Calculated properties

Ba2RuNbO6 (No. 123) | PBEsol | cell volume (10 atoms) 131.4 Å³
hexagonal diamond elemental silicon (No. 194) | LDA | volume of the unit cell 79.37 Å³ | number of atoms in the cell 4
CdZn2O3 (No. 156) | PBE | unit-cell volume 163.4 Å³ | number of formula units Z 2 | volume per atom 13.62 Å³
FeNiB2 (No. 38) | SevenNet-0 (machine-learned potential) | unit cell volume (8 atoms) 63.81 Å³
NbPtSe4 (Cm) | r2SCAN+rVV10 | unit-cell volume 268.4 Å³ | number of formula units Z 2 | volume per atom 22.37 Å³
Pb2HgSn2S5 (No. 166) | PBEsol | cell volume (hexagonal axes, 30 atoms) 712.1 Å³
TiGa2Al3 (No. 115) | PBEsol | cell volume (6 atoms) 98.40 Å³
Zr5TaAu2 (No. 115) | BEEF-vdW | cell volume 165.0 Å³ | number of atoms in the cell 8
Cu3Pd5Sn3 (No. 8) | PET-OMat-S (machine-learned potential) | unit-cell volume (22 atoms) 353.0 Å³
Ga6AsP2Sb3 (No. 12) | PET-OMAD-S (machine-learned potential) | unit-cell volume (24 atoms) 483.3 Å³
RbNaLiTlF6 (No. 4) | r2SCAN | unit-cell volume (20 atoms) 307.6 Å³
ScNbO4 (I-4m2) | HSE06 | unit cell volume 156.7 Å³ | number of formula units Z 2 | volume per atom 13.06 Å³
PuWC2 (Pnma) | r2SCAN | unit cell volume 208.8 Å³ | number of atoms in the cell 16
AlTaO4 (aluminum orthotantalate) (No. 115) | PBEsol | unit cell volume 58.50 Å³ | number of atoms in the cell 6
ordered LaScHf0.5Zr0.5Pt2 (No. 21) | HSE06 | conventional cell volume (20 atoms) 460.3 Å³
CCl3F3Ge (No. 12) | LDA | cell volume 596.8 Å³ | number of formula units Z 4